Calculated properties

compound  space group  theory  HSE06 band gap reduction due to spin-orbit coupling [eV]
InMo3S3  P63/m  HSE06 with spin-orbit coupling  0.00